DFT results

| crystal | symmetry | functional | result |
|---|---|---|---|
| VFe2S4 | No. 8 | PBEsol+DMFT | electronic specific-heat coefficient γ 19.684 mJ/(mol K²) |
| Y2Ni3AlGe4 | No. 115 | r2SCAN meta-GGA | energy above the hull (EAH) 37 meV/atom; atomization energy per atom 4.83 eV/atom; electronic density of states at the Fermi level N(EF) 0.34 per eV per atom; bare Sommerfeld coefficient 8.0 mJ/(mol K²); crystallographic density Dx 6.83 g/cc |
| Cu2SiTe2Se | Cmc21 | r2SCAN meta-GGA | phonon entropy Sph(50 K) 32.4 J/(mol K); phonon entropy Sph(100 K) 87.0 J/(mol K); phonon entropy Sph(200 K) 168.6 J/(mol K); phonon entropy Sph(298 K) 223.2 J/(mol K); phonon entropy Sph(600 K) 324.6 J/(mol K); phonon entropy Sph(1000 K) 400.2 J/(mol K) |
| La3Se4 | I-43d | r2SCAN+rVV10 | energy above the hull (EAH) 6 meV/atom; atomization energy per atom 5.68 eV/atom; electronic density of states at the Fermi level N(EF) 0.94 per eV per atom; bare Sommerfeld coefficient 15.47 mJ/(mol K²); crystallographic density Dx 6.55 g/cc |
| NiAuTe4 | No. 10 | PBEsol+DMFT | electronic specific-heat coefficient γ 9.324 mJ/(mol K²) |
| Eu3Ga5 | No. 63 | r2SCAN meta-GGA | energy above the hull (EAH) 0.0 meV/atom; atomization energy per atom 3.21 eV/atom; electronic density of states at the Fermi level N(EF) 0.54 per eV per atom; bare Sommerfeld coefficient 10.16 mJ/(mol K²); crystallographic density Dx 7.18 g/cc |
| Ni2RhSi2 | C2/m | r2SCAN meta-GGA | energy above the hull (EAH) 96 meV/atom; atomization energy per atom 5.38 eV/atom; electronic density of states at the Fermi level N(EF) 0.39 per eV per atom; bare Sommerfeld coefficient 4.65 mJ/(mol K²); crystallographic density Dx 7.66 g/cc |
| Rh2ZnGe | No. 225 | PBEsol+DMFT | electronic specific-heat coefficient γ 3.668 mJ/(mol K²) |